Crystal & Symmetry & Functional & Theoretical minimum direct band gap with spin-orbit coupling [eV] \\
\hline
orthorhombic barium tin sulfide BaSn₃S₄ & Cmcm & r2SCAN+rVV10 & 0.29 \\
C21H21ClO3Sn & R3 & r2SCAN+rVV10 & 3.59 \\
cubic LiRaLaTeO₆ & F4̄3m & r2SCAN & 3.71 \\
rhombohedral thallium silver iodide Tl₂AgI₃ & R3̄ & r2SCAN+rVV10 & 2.55 \\
rhombohedral calcium hafnium oxide CaHfO₃ & R3̄c & r2SCAN & 4.77 \\
cubic silver aluminum telluride AgAl₅Te₈ & F4̄3m & r2SCAN+rVV10 & 0.44 \\
trigonal potassium indium tin chloride KInSnCl₆ & P312 & r2SCAN+rVV10 & 3.32 \\
TlLu2F7 & Cmmm & r2SCAN & 5.08 \\
monoclinic strontium aluminum iodide Sr₅AlI₅ & C2/m & r2SCAN+rVV10 & 0.46 \\
ZnTaNbO6 & P-31c & r2SCAN & 3.54 \\